DFT results

compound  system  theory  remark  directionally averaged linear coefficient of thermal expansion (CTE) at 300 K [×10⁻⁶ K⁻¹]  macroscopic Grüneisen parameter at 300 K  expt.
B1 PbSe  at 8 GPa  DFT (PBE)  doubtful  9.440  1.480  PbSe (NaCl type, Fm-3m) at ambient pressure: Grüneisen parameter = 1.65; PbSe (cubic, Fm-3m) at ambient pressure: linear thermal expansion coefficient = 19.4 10⁻⁶/K (300 K)